DFT-r2SCAN predicts that Ti2AuB2 (Cmmm) has a ħω_p of 4.11 eV, a Fermi-surface rms average of vF of 4.72 ×10⁵ m/s, a ρλ of 14.5 ×10⁻¹⁶ Ω m², a lowest free-carrier plasma energy of 3.69 eV, a maximum plasma frequency of 4.64 eV and a ρλ along the most favorable axis of 11.7 ×10⁻¹⁶ Ω m².
DFT-r2SCAN predicts that La8Zn2Ga (C2/m) has a ħω_p of 2.35 eV, a Fermi-surface rms average of vF of 2.62 ×10⁵ m/s, a ρλ of 25.2 ×10⁻¹⁶ Ω m², a lowest free-carrier plasma energy of 2.12 eV, a maximum plasma frequency of 2.67 eV and a ρλ along the most favorable axis of 21.1 ×10⁻¹⁶ Ω m².
DFT-r2SCAN gives SrScAg2 (P4/mmm) a ħω_p of 4.51 eV, a Fermi-surface rms average of vF of 4.52 ×10⁵ m/s, a ρλ of 11.6 ×10⁻¹⁶ Ω m², a lowest free-carrier plasma energy of 3.96 eV, a maximum plasma frequency of 4.76 eV and a ρλ along the most favorable axis of 10.6 ×10⁻¹⁶ Ω m².
DFT-r2SCAN predicts that V5W4Ru (P4/mmm) has a ħω_p of 5.81 eV, a Fermi-surface rms average of vF of 6.10 ×10⁵ m/s, a ρλ of 9.74 ×10⁻¹⁶ Ω m², a lowest free-carrier plasma energy of 5.00 eV, a maximum plasma frequency of 6.18 eV and a ρλ along the most favorable axis of 8.69 ×10⁻¹⁶ Ω m².
DFT-r2SCAN gives Sc6Ni5Pd (Cmmm) a ħω_p of 6.00 eV, a Fermi-surface rms average of vF of 5.86 ×10⁵ m/s, a ρλ of 8.17 ×10⁻¹⁶ Ω m², a lowest free-carrier plasma energy of 5.90 eV, a maximum plasma frequency of 6.10 eV and a ρλ along the most favorable axis of 7.90 ×10⁻¹⁶ Ω m².
r2SCAN+rVV10 predicts that Ba2IrGa (R3m) has a ħω_p of 2.63 eV, a Fermi-surface rms average of vF of 3.19 ×10⁵ m/s, a ρλ of 25.2 ×10⁻¹⁶ Ω m², a lowest free-carrier plasma energy of 1.81 eV, a maximum plasma frequency of 2.95 eV and a ρλ along the most favorable axis of 19.9 ×10⁻¹⁶ Ω m².
DFT-r2SCAN predicts that Nb2NiGa3 (P6_3/mmc) has a ħω_p of 3.03 eV, a Fermi-surface rms average of vF of 4.03 ×10⁵ m/s, a ρλ of 22.9 ×10⁻¹⁶ Ω m², a lowest free-carrier plasma energy of 2.38 eV, a maximum plasma frequency of 4.02 eV and a ρλ along the most favorable axis of 13.5 ×10⁻¹⁶ Ω m².
DFT-r2SCAN gives BaPd4Zn8 (I4/mmm) a ħω_p of 5.25 eV, a Fermi-surface rms average of vF of 6.81 ×10⁵ m/s, a ρλ of 12.9 ×10⁻¹⁶ Ω m², a lowest free-carrier plasma energy of 3.53 eV, a maximum plasma frequency of 5.92 eV and a ρλ along the most favorable axis of 10.4 ×10⁻¹⁶ Ω m².
DFT-r2SCAN gives TiWGe (Pnma) a ħω_p of 3.26 eV, a Fermi-surface rms average of vF of 3.86 ×10⁵ m/s, a ρλ of 19.2 ×10⁻¹⁶ Ω m², a lowest free-carrier plasma energy of 2.77 eV, a maximum plasma frequency of 3.63 eV and a ρλ along the most favorable axis of 15.8 ×10⁻¹⁶ Ω m².
DFT-r2SCAN predicts that MgNiRuSi (F-43m) has a ħω_p of 4.76 eV, a Fermi-surface rms average of vF of 5.07 ×10⁵ m/s and a ρλ of 13.3 ×10⁻¹⁶ Ω m².
DFT-r2SCAN predicts that ZrPd9Cu2 (P4/mmm) has a ħω_p of 3.64 eV, a Fermi-surface rms average of vF of 2.95 ×10⁵ m/s, a ρλ of 13.6 ×10⁻¹⁶ Ω m², a lowest free-carrier plasma energy of 3.45 eV, a maximum plasma frequency of 3.73 eV and a ρλ along the most favorable axis of 13.6 ×10⁻¹⁶ Ω m².
DFT-r2SCAN gives BaScZn10 (Pmmm) a ħω_p of 4.26 eV, a Fermi-surface rms average of vF of 5.75 ×10⁵ m/s, a ρλ of 17.2 ×10⁻¹⁶ Ω m², a lowest free-carrier plasma energy of 3.29 eV, a maximum plasma frequency of 5.11 eV and a ρλ along the most favorable axis of 13.5 ×10⁻¹⁶ Ω m².
DFT-r2SCAN predicts that Ca4RhZn3 (Pmm2) has a ħω_p of 3.58 eV, a Fermi-surface rms average of vF of 4.77 ×10⁵ m/s, a ρλ of 19.9 ×10⁻¹⁶ Ω m², a lowest free-carrier plasma energy of 2.59 eV, a maximum plasma frequency of 4.44 eV and a ρλ along the most favorable axis of 14.3 ×10⁻¹⁶ Ω m².
DFT-r2SCAN predicts that VCrMn2 (P4/mmm) has a ħω_p of 4.82 eV, a Fermi-surface rms average of vF of 6.35 ×10⁵ m/s, a ρλ of 13.7 ×10⁻¹⁶ Ω m², a lowest free-carrier plasma energy of 4.79 eV, a maximum plasma frequency of 4.88 eV and a ρλ along the most favorable axis of 13.4 ×10⁻¹⁶ Ω m².
DFT-r2SCAN gives Ba6PtAu2P (R3) a ħω_p of 1.40 eV, a Fermi-surface rms average of vF of 1.80 ×10⁵ m/s, a ρλ of 49.3 ×10⁻¹⁶ Ω m², a lowest free-carrier plasma energy of 1.24 eV, a maximum plasma frequency of 1.66 eV and a ρλ along the most favorable axis of 38.0 ×10⁻¹⁶ Ω m².
DFT-r2SCAN predicts that Sc3Ir4Al (Pmmm) has a ħω_p of 1.84 eV, a Fermi-surface rms average of vF of 4.71 ×10⁵ m/s, a ρλ of 78.4 ×10⁻¹⁶ Ω m², a lowest free-carrier plasma energy of 1.49 eV, a maximum plasma frequency of 2.32 eV and a ρλ along the most favorable axis of 50.3 ×10⁻¹⁶ Ω m².
DFT-r2SCAN predicts that Dy2CoSi2 (C2/m) has a ħω_p of 1.56 eV, a Fermi-surface rms average of vF of 1.97 ×10⁵ m/s, a ρλ of 46.0 ×10⁻¹⁶ Ω m², a lowest free-carrier plasma energy of 1.01 eV, a maximum plasma frequency of 2.14 eV and a ρλ along the most favorable axis of 25.9 ×10⁻¹⁶ Ω m².
DFT-r2SCAN predicts that YMg4Zn2 (P42/mnm) has a ħω_p of 3.80 eV, a Fermi-surface rms average of vF of 5.40 ×10⁵ m/s, a ρλ of 20.2 ×10⁻¹⁶ Ω m², a lowest free-carrier plasma energy of 3.50 eV, a maximum plasma frequency of 4.33 eV and a ρλ along the most favorable axis of 17.1 ×10⁻¹⁶ Ω m².
DFT-r2SCAN predicts that LaNiIn4 (Pmma) has a ħω_p of 3.11 eV, a Fermi-surface rms average of vF of 3.76 ×10⁵ m/s, a ρλ of 21.1 ×10⁻¹⁶ Ω m², a lowest free-carrier plasma energy of 2.40 eV, a maximum plasma frequency of 3.57 eV and a ρλ along the most favorable axis of 16.3 ×10⁻¹⁶ Ω m².
DFT-r2SCAN predicts that ThNi2P2 (P4/nmm) has a ħω_p of 3.20 eV, a Fermi-surface rms average of vF of 3.69 ×10⁵ m/s, a ρλ of 20.6 ×10⁻¹⁶ Ω m², a lowest free-carrier plasma energy of 2.61 eV, a maximum plasma frequency of 3.46 eV and a ρλ along the most favorable axis of 16.7 ×10⁻¹⁶ Ω m².
DFT-r2SCAN predicts that Y2RuRh (P4/mmm) has a ħω_p of 5.63 eV, a Fermi-surface rms average of vF of 7.15 ×10⁵ m/s, a ρλ of 12.0 ×10⁻¹⁶ Ω m², a lowest free-carrier plasma energy of 5.61 eV, a maximum plasma frequency of 5.66 eV and a ρλ along the most favorable axis of 11.6 ×10⁻¹⁶ Ω m².
DFT-r2SCAN predicts that PtCu8Au2 (Immm) has a ħω_p of 6.20 eV, a Fermi-surface rms average of vF of 8.02 ×10⁵ m/s, a ρλ of 10.9 ×10⁻¹⁶ Ω m², a lowest free-carrier plasma energy of 5.87 eV, a maximum plasma frequency of 6.42 eV and a ρλ along the most favorable axis of 9.94 ×10⁻¹⁶ Ω m².
DFT-r2SCAN gives Ni5IrZn4 (P4/mmm) a ħω_p of 5.17 eV, a Fermi-surface rms average of vF of 4.75 ×10⁵ m/s, a ρλ of 10.2 ×10⁻¹⁶ Ω m², a lowest free-carrier plasma energy of 5.08 eV, a maximum plasma frequency of 5.21 eV and a ρλ along the most favorable axis of 9.61 ×10⁻¹⁶ Ω m².
DFT-r2SCAN predicts that Y2ZnGa3 (Pmm2) has a ħω_p of 4.70 eV, a Fermi-surface rms average of vF of 5.86 ×10⁵ m/s, a ρλ of 13.7 ×10⁻¹⁶ Ω m², a lowest free-carrier plasma energy of 4.04 eV, a maximum plasma frequency of 5.60 eV and a ρλ along the most favorable axis of 9.39 ×10⁻¹⁶ Ω m².
DFT-r2SCAN gives Mg3Ni2In4 (C2/m) a ħω_p of 5.30 eV, a Fermi-surface rms average of vF of 7.36 ×10⁵ m/s, a ρλ of 13.6 ×10⁻¹⁶ Ω m², a lowest free-carrier plasma energy of 4.85 eV, a maximum plasma frequency of 5.58 eV and a ρλ along the most favorable axis of 12.2 ×10⁻¹⁶ Ω m².
DFT-r2SCAN predicts that Mn2Sn (P6_3/mmc) has a ħω_p of 2.97 eV, a Fermi-surface rms average of vF of 3.36 ×10⁵ m/s, a ρλ of 21.9 ×10⁻¹⁶ Ω m², a lowest free-carrier plasma energy of 2.85 eV, a maximum plasma frequency of 3.21 eV and a ρλ along the most favorable axis of 18.8 ×10⁻¹⁶ Ω m².
DFT-r2SCAN gives BaPdSnSi2 (I4mm) a ħω_p of 5.05 eV, a Fermi-surface rms average of vF of 8.13 ×10⁵ m/s, a ρλ of 16.4 ×10⁻¹⁶ Ω m², a lowest free-carrier plasma energy of 3.86 eV, a maximum plasma frequency of 5.55 eV and a ρλ along the most favorable axis of 14.0 ×10⁻¹⁶ Ω m².
DFT-r2SCAN predicts that NbCr2Si6 (C222) has a ħω_p of 1.10 eV, a Fermi-surface rms average of vF of 2.24 ×10⁵ m/s, a ρλ of 102 ×10⁻¹⁶ Ω m², a lowest free-carrier plasma energy of 0.58 eV, a maximum plasma frequency of 1.61 eV and a ρλ along the most favorable axis of 53.9 ×10⁻¹⁶ Ω m².
r2SCAN+rVV10 gives Sr2LaInO (P4/mmm) a ħω_p of 0.83 eV, a Fermi-surface rms average of vF of 2.27 ×10⁵ m/s, a ρλ of 183 ×10⁻¹⁶ Ω m², a lowest free-carrier plasma energy of 0.59 eV, a maximum plasma frequency of 0.93 eV and a ρλ along the most favorable axis of 151 ×10⁻¹⁶ Ω m².
DFT-r2SCAN gives MnPtGa (P-62m) a ħω_p of 4.17 eV, a Fermi-surface rms average of vF of 4.92 ×10⁵ m/s, a ρλ of 17.1 ×10⁻¹⁶ Ω m², a lowest free-carrier plasma energy of 4.06 eV, a maximum plasma frequency of 4.22 eV and a ρλ along the most favorable axis of 14.7 ×10⁻¹⁶ Ω m².
DFT-r2SCAN predicts that NdCu4Au (F-43m) has a ħω_p of 3.25 eV, a Fermi-surface rms average of vF of 4.20 ×10⁵ m/s and a ρλ of 22.0 ×10⁻¹⁶ Ω m².
DFT-r2SCAN predicts that Sc4Nb2Sn3N3 (C2/c) has a ħω_p of 2.90 eV, a Fermi-surface rms average of vF of 3.75 ×10⁵ m/s, a ρλ of 24.6 ×10⁻¹⁶ Ω m², a lowest free-carrier plasma energy of 1.69 eV, a maximum plasma frequency of 3.61 eV and a ρλ along the most favorable axis of 17.6 ×10⁻¹⁶ Ω m².